DFT results

Crystal  Space group  System  Theory  Remark  Result
Ca2Ge  Pnma, orthorhombic  Ca_Ge + Ge_Ca antisite pair, charge: 0  r²SCAN  -  close anti-site pair energy 5.07 eV
3C-SiC  F-43m, cubic  Ga_{Si} center  r2SCAN with HSE06 band edges  further charges may be stable  number of unpaired electrons (q = 0) 1; number of unpaired electrons (q = -1) 0.00
NiAs-type TiAs  P63/mmc, hexagonal  -  LAK  -  atomic volume 18 A^3/atom
Zr2V4Zn3N3  C2/c  -  r²SCAN  -  4d-projected electron count per Zr site in the occupied bands 3.1; Zr 4d-band center vs. E_F (occupied states) -2.56 eV; 3d-projected electron count per V site in the occupied bands 3.8; V 3d-band center vs. E_F (occupied states) -2.43 eV; 3d-projected electron count per Zn site in the occupied bands 9.9; Zn 3d-band center vs. E_F (occupied states) -7.26 eV
Ta5Ag  C2/m  -  EAM (force field)  doubtful: it relaxed to a cell whose proportions differ from the given one's by over 8%; without LO-TO splitting  ω_max(Γ) 173 1/cm
MgS  R3m, rhombohedral  -  r²SCAN  -  electron Fröhlich coupling constant 0.897; binding energy of the electron polaron 49 meV; polaron-renormalized electron effective mass 0.33 m₀; mean longitudinal optical phonon energy 54 meV
KAgPuS3  Cmcm, orthorhombic  -  r2SCAN+rVV10 shifted to the HSE06 gap  -  calculated onset energy in excess of the band gap E_g 0.27 eV; direct absorption edge (α = 10 μm⁻¹) 1.81 eV; theoretical maximum power conversion efficiency of a 0.5 μm thick solar cell from direct absorption 23.9 %
Ti5Si2C3  R-3m, rhombohedral  -  r²SCAN  -  average interband ε₂ between 800 and 2500 nm 23
K3Y3SnS8  R-3m, rhombohedral  -  r2SCAN+rVV10  -  ab-plane effective electron mass 0.28 m₀; effective mass of electrons along the crystallographic c axis 1.4 m₀
Ba(BF4)2  C2/m, monoclinic  -  GW (G0W0 from r2SCAN)  -  calculated energy band gap 13.6 eV
RePCl9  P-1, triclinic  -  r2SCAN+rVV10  -  Néel temperature 7.6 K; T_MF 37 K; Curie-Weiss temperature θ_CW 17 K; magnon bandwidth W 11 meV; maximum spin wave speed c_max 1.7 km s⁻¹
O0.6667Hf0.3333 glass  -  Sn_{Hf} center  HSE  this method missed its lab check; a learned potential made the glass; only 2 of 6 sites gave a value  standard deviation over sites of the vertical charge transition level above the VBM, charge 0 to -1 0.06 eV
stannite Cu2MgSnSe4  -  -  r2SCAN+rVV10  -  formation energy from the elements -0.6 eV atom⁻¹
Ag6In  C2/m, monoclinic  -  HISS  -  near-Fermi-level density of states (DOS, window half-width ≈ 0.4 eV) 0.231 states/eV per atom
TaNbAsN  Pmm2, orthorhombic  -  PET-OMAD-S (machine-learned potential)  -  formation energy from the elements -0.7 eV atom⁻¹
Nb2O2(Se2O5)(SeO3)2  Pc, monoclinic  -  r²SCAN  -  highest polar LO phonon frequency 975 1/cm
Sr2CaBiO6  R-3, rhombohedral  -  r²SCAN  -  plasma energy ħω_p 1.24 eV; Fermi-surface rms average of v_F 1.18 ×10⁵ m/s; product of resistivity and mean free path 40.5 ×10⁻¹⁶ Ω m²; ω_p,min 1.18 eV; maximum Drude plasma frequency 1.35 eV; electrical resistivity times electron mean free path (ρ·λ) for transport along the best axis 36.1 ×10⁻¹⁶ Ω m²
Rb2PbTe3O12  R-3m, rhombohedral  -  r2SCAN shifted to the HSE06 gap  -  calculated onset energy in excess of the band gap E_g 0.83 eV; direct absorption edge (α = 10 μm⁻¹) 3.86 eV; α at 589 nm (direct transitions only) 0.00 per μm; theoretical maximum power conversion efficiency of a 0.5 μm thick solar cell from direct absorption 3.0 %
Zr2GeSnO8  I-4, tetragonal  -  PET-MAD-S 1.6 (machine-learned potential)  -  lowest ω_opt(Γ) (< 0 if imaginary) 34.67 1/cm
Sr2Cu3O5  Cmmm, orthorhombic  -  r²SCAN  -  11 component of the elastic stiffness tensor in Voigt notation 282 GPa; 12 component of the elastic stiffness tensor in Voigt notation 139 GPa; 13 component of the elastic stiffness tensor in Voigt notation 38.5 GPa; 22 component of the elastic stiffness tensor in Voigt notation 292 GPa; 23 component of the elastic stiffness tensor in Voigt notation 45.0 GPa; 33 component of the elastic stiffness tensor in Voigt notation 138 GPa
La3YO6  Ia-3  Y on La's site  r2SCAN with HSE06 band edges  -  ZPL (e⁻ capture at q = +1) 3.99 eV; Franck-Condon shift d_FC for capture of an electron by a center of charge +1 0.98 eV; average phonon energy ⟨ħω⟩ for electron trapping at a defect of charge +1 45 meV; HR factor S, lower limit (e⁻ capture, charge state +1) 22.0; configuration-coordinate crossing-point barrier for electron capture by the +1 charge state 2.32 eV; vertical emission energy for radiative electron capture by the +1 state 3.02 eV
Li2VF4  Imma, orthorhombic  -  r2SCAN+U  -  max. atomic moment 2.23 μ_B; magnetization 0.00 T; lowest energy among non-FM spin configurations, referenced to FM -55 meV per magnetic atom
V2AuAl  I4/mmm, tetragonal  fixed Ta2AuAl cell  vdW-DF3-opt1  -  near-Fermi-level density of states (DOS, window half-width ≈ 0.2 eV) 0.955 states/eV per atom; average v_F 2.704 10⁵ m/s
La3Ta2O2N5  I4/mmm, tetragonal  -  r²SCAN  -  ab-plane effective electron mass 0.14 m₀